Computed values

With PBEsol+U, we obtain for CaCrF5 (space group C2/c) (remark: other calculations of this phase find no net moment) a total magnetic moment of 3.00 μB per formula unit.
With r²SCAN+U, we obtain for trigonal Ba2NiFe10Sn2O22 (space group P-3m1) a total magnetic moment of 12.00 μB per formula unit.